Simulation summary

DD-RSH-CAM predicts that Ni on Ta's site in Ta3N5 [Cmcm] (site 8f at 0 0.13 0.56) has a transition level above valence band (-2/-3) of 0.90 eV and a transition level below conduction band (-2/-3) of 1.45 eV.